DFT results

When WPt3 (Pm-3m, cubic) is calculated with r²SCAN, the shear modulus μ is 113 GPa and the Young's modulus is 299 GPa.